We ran r2SCAN on ScVP (P4/nmm, No. 129) and found that its unscreened plasma frequency is 3.60 eV, its square root of the mean-square Fermi velocity is 3.93 ×10⁵ m/s, its resistivity–mean free path product (ρλ) is 15.3 ×10⁻¹⁶ Ω m², its minimum plasma frequency is 2.77 eV, its maximum plasma frequency is 3.95 eV and its ρλ product along the best axis is 12.6 ×10⁻¹⁶ Ω m². When Sc<sub>3</sub>Pd<sub>2</sub>Zn (P4/mmm, No. 123) is calculated with r2SCAN, the unscreened plasma frequency is 4.88 eV, the square root of the mean-square Fermi velocity is 5.29 ×10⁵ m/s, the resistivity–mean free path product (ρλ) is 11.4 ×10⁻¹⁶ Ω m², the minimum plasma frequency is 3.29 eV, the maximum plasma frequency is 5.51 eV and the ρλ product along the best axis is 9.15 ×10⁻¹⁶ Ω m². When YMgCu<sub>10</sub> (Pmmm, No. 47) is calculated with r2SCAN, the unscreened plasma frequency is 5.57 eV, the square root of the mean-square Fermi velocity is 6.63 ×10⁵ m/s, the resistivity–mean free path product (ρλ) is 11.2 ×10⁻¹⁶ Ω m², the minimum plasma frequency is 4.62 eV, the maximum plasma frequency is 6.60 eV and the ρλ product along the best axis is 8.42 ×10⁻¹⁶ Ω m². We ran r2SCAN on LaYNi2Ga2 (P-3m1) and found that its unscreened plasma frequency is 4.14 eV, its square root of the mean-square Fermi velocity is 3.65 ×10⁵ m/s, its resistivity–mean free path product (ρλ) is 11.4 ×10⁻¹⁶ Ω m², its minimum plasma frequency is 3.26 eV, its maximum plasma frequency is 4.52 eV and its ρλ product along the best axis is 10.3 ×10⁻¹⁶ Ω m². We ran r2SCAN on Y<sub>2</sub>ZrAl (Imm2, No. 44) and found that its unscreened plasma frequency is 3.11 eV, its square root of the mean-square Fermi velocity is 3.72 ×10⁵ m/s, its resistivity–mean free path product (ρλ) is 19.7 ×10⁻¹⁶ Ω m², its minimum plasma frequency is 2.49 eV, its maximum plasma frequency is 3.49 eV and its ρλ product along the best axis is 16.3 ×10⁻¹⁶ Ω m². We ran r2SCAN on YMg<sub>4</sub>Ag<sub>2</sub> (P4<sub>2</sub>/mnm, No. 136) and found that its unscreened plasma frequency is 4.82 eV, its square root of the mean-square Fermi velocity is 5.98 ×10⁵ m/s, its resistivity–mean free path product (ρλ) is 13.6 ×10⁻¹⁶ Ω m², its minimum plasma frequency is 4.39 eV, its maximum plasma frequency is 5.58 eV and its ρλ product along the best axis is 10.4 ×10⁻¹⁶ Ω m². When Ti<sub>4</sub>CoGa (P4/mcc, No. 124) is calculated with r2SCAN, the unscreened plasma frequency is 1.80 eV, the square root of the mean-square Fermi velocity is 1.28 ×10⁵ m/s, the resistivity–mean free path product (ρλ) is 22.1 ×10⁻¹⁶ Ω m², the minimum plasma frequency is 1.78 eV, the maximum plasma frequency is 1.83 eV and the ρλ product along the best axis is 21.3 ×10⁻¹⁶ Ω m². When Sc<sub>4</sub>Ir<sub>3</sub>Ga (P4/mmm, No. 123) is calculated with r2SCAN, the unscreened plasma frequency is 3.98 eV, the square root of the mean-square Fermi velocity is 5.24 ×10⁵ m/s, the resistivity–mean free path product (ρλ) is 17.1 ×10⁻¹⁶ Ω m², the minimum plasma frequency is 3.46 eV, the maximum plasma frequency is 4.22 eV and the ρλ product along the best axis is 15.1 ×10⁻¹⁶ Ω m². We ran r2SCAN on Zr<sub>3</sub>Rh<sub>2</sub>AuAl<sub>3</sub> (P-62m, No. 189) and found that its unscreened plasma frequency is 3.17 eV, its square root of the mean-square Fermi velocity is 5.72 ×10⁵ m/s, its resistivity–mean free path product (ρλ) is 29.3 ×10⁻¹⁶ Ω m², its minimum plasma frequency is 1.07 eV, its maximum plasma frequency is 5.28 eV and its ρλ product along the best axis is 10.8 ×10⁻¹⁶ Ω m². We ran r²SCAN+U on Ce<sub>2</sub>PuO<sub>4</sub>Te (P4/mmm, No. 123) and found that its unscreened plasma frequency is 0.42 eV, its square root of the mean-square Fermi velocity is 0.71 ×10⁵ m/s, its resistivity–mean free path product (ρλ) is 230 ×10⁻¹⁶ Ω m², its minimum plasma frequency is 0.32 eV, its maximum plasma frequency is 0.57 eV and its ρλ product along the best axis is 140 ×10⁻¹⁶ Ω m². We ran r2SCAN on Mg3Pt2Cu (Cmmm) and found that its unscreened plasma frequency is 6.93 eV, its square root of the mean-square Fermi velocity is 9.72 ×10⁵ m/s, its resistivity–mean free path product (ρλ) is 10.5 ×10⁻¹⁶ Ω m², its minimum plasma frequency is 6.87 eV, its maximum plasma frequency is 7.00 eV and its ρλ product along the best axis is 10.1 ×10⁻¹⁶ Ω m². We ran r2SCAN on Ta<sub>6</sub>W<sub>3</sub>Mo (P2<sub>1</sub>/m, No. 11) and found that its unscreened plasma frequency is 5.52 eV, its square root of the mean-square Fermi velocity is 4.80 ×10⁵ m/s, its resistivity–mean free path product (ρλ) is 8.55 ×10⁻¹⁶ Ω m², its minimum plasma frequency is 5.12 eV, its maximum plasma frequency is 5.85 eV and its ρλ product along the best axis is 7.95 ×10⁻¹⁶ Ω m². We ran r2SCAN on La<sub>3</sub>Ni<sub>4</sub>Ga<sub>2</sub> (C2/m, No. 12) and found that its unscreened plasma frequency is 2.85 eV, its square root of the mean-square Fermi velocity is 2.73 ×10⁵ m/s, its resistivity–mean free path product (ρλ) is 18.5 ×10⁻¹⁶ Ω m², its minimum plasma frequency is 2.26 eV, its maximum plasma frequency is 3.45 eV and its ρλ product along the best axis is 14.4 ×10⁻¹⁶ Ω m². We ran r2SCAN on AgAuSn<sub>3</sub> (C2/c, No. 15) and found that its unscreened plasma frequency is 3.92 eV, its square root of the mean-square Fermi velocity is 6.54 ×10⁵ m/s, its resistivity–mean free path product (ρλ) is 22.4 ×10⁻¹⁶ Ω m², its minimum plasma frequency is 3.60 eV, its maximum plasma frequency is 4.44 eV and its ρλ product along the best axis is 18.4 ×10⁻¹⁶ Ω m². We ran r2SCAN on TiRuRhPt (Pmmm, No. 47) and found that its unscreened plasma frequency is 5.88 eV, its square root of the mean-square Fermi velocity is 4.78 ×10⁵ m/s, its resistivity–mean free path product (ρλ) is 7.43 ×10⁻¹⁶ Ω m², its minimum plasma frequency is 5.45 eV, its maximum plasma frequency is 6.39 eV and its ρλ product along the best axis is 6.99 ×10⁻¹⁶ Ω m². When Sr<sub>9</sub>Pb<sub>3</sub>N<sub>2</sub> (P-3m1, No. 164) is calculated with r2SCAN, the unscreened plasma frequency is 1.92 eV, the square root of the mean-square Fermi velocity is 3.11 ×10⁵ m/s, the resistivity–mean free path product (ρλ) is 46.9 ×10⁻¹⁶ Ω m², the minimum plasma frequency is 1.79 eV, the maximum plasma frequency is 1.98 eV and the ρλ product along the best axis is 43.7 ×10⁻¹⁶ Ω m². When Pt<sub>5</sub>Ag<sub>3</sub> (C2/m, No. 12) is calculated with r2SCAN, the unscreened plasma frequency is 4.87 eV, the square root of the mean-square Fermi velocity is 4.04 ×10⁵ m/s, the resistivity–mean free path product (ρλ) is 9.89 ×10⁻¹⁶ Ω m², the minimum plasma frequency is 3.71 eV, the maximum plasma frequency is 6.16 eV and the ρλ product along the best axis is 6.31 ×10⁻¹⁶ Ω m². When La<sub>5</sub>S<sub>6</sub> (C2/m, No. 12) is calculated with r²SCAN+rVV10, the unscreened plasma frequency is 3.55 eV, the square root of the mean-square Fermi velocity is 5.38 ×10⁵ m/s, the resistivity–mean free path product (ρλ) is 21.6 ×10⁻¹⁶ Ω m², the minimum plasma frequency is 3.19 eV, the maximum plasma frequency is 3.91 eV and the ρλ product along the best axis is 17.8 ×10⁻¹⁶ Ω m². We ran r2SCAN on La2CoP (Amm2) and found that its unscreened plasma frequency is 2.32 eV, its square root of the mean-square Fermi velocity is 3.33 ×10⁵ m/s, its resistivity–mean free path product (ρλ) is 33.3 ×10⁻¹⁶ Ω m², its minimum plasma frequency is 1.35 eV, its maximum plasma frequency is 2.77 eV and its ρλ product along the best axis is 24.3 ×10⁻¹⁶ Ω m². We ran r2SCAN on SrAg<sub>4</sub>In<sub>6</sub> (P-6m2, No. 187) and found that its unscreened plasma frequency is 4.71 eV, its square root of the mean-square Fermi velocity is 7.28 ×10⁵ m/s, its resistivity–mean free path product (ρλ) is 18.2 ×10⁻¹⁶ Ω m², its minimum plasma frequency is 4.37 eV, its maximum plasma frequency is 5.34 eV and its ρλ product along the best axis is 15.7 ×10⁻¹⁶ Ω m². We ran r2SCAN on BaCoNiAs<sub>2</sub> (I-4m2, No. 119) and found that its unscreened plasma frequency is 2.79 eV, its square root of the mean-square Fermi velocity is 3.05 ×10⁵ m/s, its resistivity–mean free path product (ρλ) is 20.7 ×10⁻¹⁶ Ω m², its minimum plasma frequency is 2.30 eV, its maximum plasma frequency is 3.00 eV and its ρλ product along the best axis is 17.9 ×10⁻¹⁶ Ω m². We ran r2SCAN on La<sub>2</sub>Ni<sub>5</sub>Si<sub>4</sub> (Fmmm, No. 69) and found that its unscreened plasma frequency is 3.75 eV, its square root of the mean-square Fermi velocity is 3.45 ×10⁵ m/s, its resistivity–mean free path product (ρλ) is 12.7 ×10⁻¹⁶ Ω m², its minimum plasma frequency is 3.44 eV, its maximum plasma frequency is 4.22 eV and its ρλ product along the best axis is 9.91 ×10⁻¹⁶ Ω m². We ran r²SCAN+rVV10 on Y<sub>6</sub>SnSe<sub>5</sub> (C2/m, No. 12) and found that its unscreened plasma frequency is 4.27 eV, its square root of the mean-square Fermi velocity is 6.60 ×10⁵ m/s, its resistivity–mean free path product (ρλ) is 18.7 ×10⁻¹⁶ Ω m², its minimum plasma frequency is 4.15 eV, its maximum plasma frequency is 4.48 eV and its ρλ product along the best axis is 17.3 ×10⁻¹⁶ Ω m². When SrSn<sub>3</sub> (P4mm, No. 99) is calculated with r2SCAN, the unscreened plasma frequency is 3.20 eV, the square root of the mean-square Fermi velocity is 6.33 ×10⁵ m/s, the resistivity–mean free path product (ρλ) is 34.5 ×10⁻¹⁶ Ω m², the minimum plasma frequency is 2.19 eV, the maximum plasma frequency is 3.61 eV and the ρλ product along the best axis is 27.8 ×10⁻¹⁶ Ω m². When SrZrSb2 (R-3m) is calculated with r²SCAN+rVV10, the unscreened plasma frequency is 2.37 eV, the square root of the mean-square Fermi velocity is 5.82 ×10⁵ m/s, the resistivity–mean free path product (ρλ) is 52.2 ×10⁻¹⁶ Ω m², the minimum plasma frequency is 1.96 eV, the maximum plasma frequency is 2.56 eV and the ρλ product along the best axis is 45.3 ×10⁻¹⁶ Ω m². We ran r2SCAN on Co<sub>4</sub>RhIr (Immm, No. 71) and found that its unscreened plasma frequency is 5.10 eV, its square root of the mean-square Fermi velocity is 4.89 ×10⁵ m/s, its resistivity–mean free path product (ρλ) is 10.2 ×10⁻¹⁶ Ω m², its minimum plasma frequency is 4.55 eV, its maximum plasma frequency is 5.93 eV and its ρλ product along the best axis is 8.34 ×10⁻¹⁶ Ω m². We ran r2SCAN on HfNbNi<sub>14</sub> (P4/mmm, No. 123) and found that its unscreened plasma frequency is 2.59 eV, its square root of the mean-square Fermi velocity is 2.09 ×10⁵ m/s, its resistivity–mean free path product (ρλ) is 21.1 ×10⁻¹⁶ Ω m², its minimum plasma frequency is 1.99 eV, its maximum plasma frequency is 2.84 eV and its ρλ product along the best axis is 18.9 ×10⁻¹⁶ Ω m². We ran r2SCAN on ZrNi<sub>2</sub>Si<sub>2</sub> (P4/nmm, No. 129) and found that its unscreened plasma frequency is 4.08 eV, its square root of the mean-square Fermi velocity is 4.95 ×10⁵ m/s, its resistivity–mean free path product (ρλ) is 15.2 ×10⁻¹⁶ Ω m², its minimum plasma frequency is 3.02 eV, its maximum plasma frequency is 4.52 eV and its ρλ product along the best axis is 12.3 ×10⁻¹⁶ Ω m². We ran r²SCAN+rVV10 on La<sub>2</sub>IBr<sub>2</sub> (C2/m, No. 12) and found that its unscreened plasma frequency is 2.16 eV, its square root of the mean-square Fermi velocity is 3.83 ×10⁵ m/s, its resistivity–mean free path product (ρλ) is 43.4 ×10⁻¹⁶ Ω m², its minimum plasma frequency is 0.97 eV, its maximum plasma frequency is 3.10 eV and its ρλ product along the best axis is 24.0 ×10⁻¹⁶ Ω m². We ran r2SCAN on Ti<sub>2</sub>Co<sub>3</sub>In (P4/mmm, No. 123) and found that its unscreened plasma frequency is 3.12 eV, its square root of the mean-square Fermi velocity is 4.09 ×10⁵ m/s, its resistivity–mean free path product (ρλ) is 24.1 ×10⁻¹⁶ Ω m², its minimum plasma frequency is 1.37 eV, its maximum plasma frequency is 3.70 eV and its ρλ product along the best axis is 17.4 ×10⁻¹⁶ Ω m². When ZrSiSb<sub>2</sub> (Pm, No. 6) is calculated with r2SCAN, the unscreened plasma frequency is 1.09 eV, the square root of the mean-square Fermi velocity is 5.04 ×10⁵ m/s, the resistivity–mean free path product (ρλ) is 224 ×10⁻¹⁶ Ω m², the minimum plasma frequency is 0.70 eV, the maximum plasma frequency is 1.40 eV and the ρλ product along the best axis is 150 ×10⁻¹⁶ Ω m². When Nb3Pd (Cmmm) is calculated with r2SCAN, the unscreened plasma frequency is 5.93 eV, the square root of the mean-square Fermi velocity is 5.37 ×10⁵ m/s, the resistivity–mean free path product (ρλ) is 8.18 ×10⁻¹⁶ Ω m², the minimum plasma frequency is 4.66 eV, the maximum plasma frequency is 7.08 eV and the ρλ product along the best axis is 5.62 ×10⁻¹⁶ Ω m².